Simulation summary

| Compound | Space group | System | Theory | Remark | Result |
|---|---|---|---|---|---|
| SrBi$_6$O$_4$(PO$_4$)$_4$ | P-1, triclinic | Sr vacancy defect | r2SCAN with HSE06 band edges | - | E$_{ZPL}$ (electron capture, initial charge -1) 3.89 eV; relaxation energy E$_{rel}$ (electron capture, initial charge -1) 1.47 eV; average phonon energy for electron capture in charge state -1 66 meV; classical barrier for electron capture by multiphonon emission at a center of charge -1 1.00 eV; emission peak energy for radiative electron capture in charge state -1 2.42 eV; emission FWHM at 300 K for electron capture in charge state -1 0.79 eV |
| BaGe2O4 | Cmmm | - | DFT-r2SCAN | - | magnetization M 0.00 Bohr magnetons per atom |
| ordered InTe$_{0.5}$S$_{2.5}$ | P1, triclinic | - | r2SCAN and r2SCAN+rVV10 | - | maximum Pockels coefficient r$_{max}$ 10.4 pm/V; (n³r)_max 168 pm/V; maximum n³r/ε with ε along the applied field 13.2 pm/V |
| ScAuTe2 | R-3m | - | DFT-PBEsol | - | formation energy from the elements -0.62 eV atom⁻¹ |
| Lu$_5$Y$_{11}$O$_{24}$ | P1, triclinic | - | r2SCAN with spin–orbit coupling | - | r2SCAN-calculated gap including spin-orbit effects 4.32 eV |
| CeCu2O4 | I4_1/a, tetragonal | - | r2SCAN+U | - | magnetization M 0.00 Bohr magnetons per atom |
| ZnIn$_2$GeN$_4$ | I-42m, tetragonal | - | r2SCAN, quasi-harmonic to first order | - | r²SCAN orientation-averaged coefficient of linear thermal expansion at 300 K 4.6 ppm/K; r²SCAN mean coefficient of linear thermal expansion (CLTE) between 300 and 1000 K 6.0 ppm/K; Grüneisen γ (300 K, r²SCAN) 0.92; isochoric temperature derivative of pressure at 300 K from r2SCAN 2.12 MPa/K |
| BaSrZn | I4mm, tetragonal | (101) slab, outermost layer Sr, subsurface Ba | DFT-r2SCAN | - | workfunction 2.69 eV |
| C$_6$H$_6$CuIN$_2$O | P2$_1$/c, monoclinic | - | r2SCAN+rVV10 | - | n-type DOS effective mass 6.9 m_0; effective density of states in the conduction band at 300 K 4.6e+20 per cm³; splitting between the lowest and second-lowest conduction bands 0.00 eV; hole effective mass m$_p$* 1.3 m_0; m*$_{DOS}$,h 3.4 m_0; hole effective density of states (Nv) at 300 K 1.6e+20 per cm³ |
| La$_{12}$Ni$_5$Al | Immm, orthorhombic | - | DFT-r2SCAN | - | zz component of the Al electric-field-gradient tensor in its principal axis system 0.53 ×10²¹ V/m²; EFG asymmetry parameter η at the Al site 0.57; Al quadrupolar coupling magnitude 1.90 MHz; max. NQR freq. (Al) 0.539 MHz |
| Al5C3N | P63/mmc | C on Al's site, site 4f at 1/3 2/3 0.05, in the growth that favours it most | r2SCAN with HSE06 band edges | further charges may be stable | defect formation energy ΔH$_D$,q (q = +1, E$_F$ = E$_V$) 1.65 eV; defect formation energy ΔH$_D$,q (q = -1, E$_F$ = E$_V$) 5.37 eV |
| K$_2$LiScCl$_6$ | P2$_1$/c, monoclinic | - | r2SCAN+rVV10 | - | Li quadrupolar coupling magnitude 0.0070 MHz; max. NQR freq. (Li) 0.0036 MHz; zz component of the Sc electric-field-gradient tensor in its principal axis system 0.13 ×10²¹ V/m²; EFG asymmetry parameter η at the Sc site 0.91; Sc quadrupolar coupling magnitude 0.693 MHz; max. NQR freq. (Sc) 0.135 MHz |
| BaPdAs$_2$ | Cmcm, orthorhombic | - | HSE06 with spin–orbit coupling | - | thermoelectric power of the undoped crystal parallel to the c axis at 300 K -7 uV/K; thermoelectric power of the undoped crystal parallel to the c axis at 600 K -13 uV/K; thermoelectric power of the undoped crystal parallel to the c axis at 900 K -20 uV/K |
| ZnBe3Te4 | P-43m | holes | HSE06 with spin–orbit coupling | - | Seebeck coefficient at 300 K and a carrier concentration of 1e+18 cm⁻³ 447 uV/K; Seebeck coefficient at 300 K and a carrier concentration of 1e+19 cm⁻³ 254 uV/K; Seebeck coefficient at 300 K and a carrier concentration of 1e+20 cm⁻³ 94 uV/K; Seebeck coefficient at 300 K and a carrier concentration of 1e+21 cm⁻³ 27 uV/K |
| Rb$_2$S$_3$ | Cmc2$_1$, orthorhombic | - | r2SCAN and r2SCAN+rVV10 | - | maximum Pockels coefficient r$_{max}$ 12.2 pm/V; (n³r)_max 90.2 pm/V; maximum n³r/ε with ε along the applied field 13.8 pm/V |
| YScSn | I4/mmm, tetragonal | - | DFT-r2SCAN | - | magnetic moment on the yttrium atom 0.19 μ_B; magnetic moment on the scandium atom 0.33 μ_B; magnetic moment on the tin atom -0.05 μ_B |
| Tl$_3$SrMn$_2$Cl$_9$ | P-3m1, trigonal | - | DFT-HSE06 | - | calculated bandgap energy 4.72 eV |
| CaTiN$_2$ | Pmmn, orthorhombic | - | DFT-r2SCAN | - | elastic tensor component C$_{11}$ 143 GPa; elastic tensor component C$_{12}$ 152 GPa; elastic tensor component C$_{13}$ 74.3 GPa; elastic tensor component C$_{22}$ 256 GPa; elastic tensor component C$_{23}$ 101 GPa; elastic tensor component C$_{33}$ 229 GPa |
| LaOAt | P4/nmm, tetragonal | two-dimensional (2D) nanosheet, 2-layer | LAK | - | surface ionization potential (IP) 6.09 eV |
| Tl3Cr2UTe6 | C2/m, monoclinic | - | r2SCAN+rVV10 | - | average Tl Bader charge 0.45 e; average Cr Bader charge 1.01 e; average U Bader charge 1.71 e; average Te Bader charge -0.85 e |
| Sr$_3$AlSb$_3$ | Cmce, orthorhombic | neutral Al vacancy defect, Al-rich | r2SCAN+rVV10 | - | formation energy before geometry optimization 2.57 eV; Δμ$_{tot}$ 0.9 μ_B |
| YPd$_5$Te | P4/mmm, tetragonal | - | DFT-r2SCAN | - | d$_{NN}$(Pd–Te) 2.68 Å; Pd–Pd nearest-neighbor distance 2.89 Å; d$_{NN}$(Y–Pd) 2.89 Å |
| cubic Hf$_3$N$_4$ | I-43d, cubic | substitutional vanadium on the Hf site | r2SCAN with HSE06 band edges | - | ZPL (h⁺ capture at q = -1) 1.19 eV; relaxation energy for hole capture in charge state -1 0.47 eV; average vibrational quantum for hole capture by a center of charge -1 56 meV; classical energy barrier for hole capture by multiphonon emission at charge -1 0.28 eV; peak emission energy E$_{em}$ for hole capture at charge -1 (if radiative) 0.73 eV; PL FWHM (300 K, hole capture, initial charge -1) 0.43 eV |
| V4Mo2O15 | C2/m | - | r2SCAN+U | - | formation energy from the elements -2.14 eV atom⁻¹ |
| Rb$_2$SrCaP$_2$ | P-4m2, tetragonal | - | PET-OMat-S (machine-learned potential) | - | formation energy from the elements -0.74 eV atom⁻¹ |
| C2H10AlB5N2O10 | Pc | - | r2SCAN+rVV10 | - | effective mass of electrons 1.20 m_0 |
| CoFeCm2O6 | P21/c | - | r2SCAN+U | - | energy above the hull (EAH) 5 meV/atom; mass density 10.34 g/cm3; total moment μ$_{tot}$ 9 μB per formula unit; formation energy with SOC -2.562 eV atom⁻¹ |
| FeNi$_3$ | Pmmm, orthorhombic | - | DFT-r2SCAN | - | zz component of the Fe electric-field-gradient tensor in its principal axis system -2.75 ×10²¹ V/m²; EFG asymmetry parameter η at the Fe site 0.08 |
| HfZrMnRh | F-43m, cubic | - | DFT-r2SCAN | - | ε$_1$ at 633 nm 2.9; absorptive part ε$_2$ of the complex permittivity for 633 nm light 24 |
| Cu$_2$GeP$_2$ | I-42d, tetragonal | in the unit cell of Cu$_2$SiP$_2$ | DFT-r2SCAN | - | R at 589 nm 46.83 %; n(589 nm) 5.149; extinction coefficient at 589 nm 0.960; n(193 nm) 1.718; extinction coefficient at 193 nm 2.412 |
| KMgVO$_4$ | R-3, rhombohedral | - | DFT-r2SCAN | - | valence-band separation E$_{v1}$ − E$_{v2}$ 0.00 eV |
| a-C:H (5 at.% H, 3.186 g/cc) | - | - | r2SCAN+rVV10 | a learned potential made the glass; the glass is under strong stress; this method failed its lab check; its conductivities tend to be low | harmonic (Allen-Feldman) thermal conductivity at 100 K 0.444 W m-1 K-1; harmonic (Allen-Feldman) thermal conductivity at 150 K 0.908 W m-1 K-1; harmonic (Allen-Feldman) thermal conductivity at 200 K 1.42 W m-1 K-1; harmonic (Allen-Feldman) thermal conductivity at 250 K 1.90 W m-1 K-1; harmonic (Allen-Feldman) thermal conductivity at 400 K 3.02 W m-1 K-1; harmonic (Allen-Feldman) thermal conductivity at 500 K 3.47 W m-1 K-1 |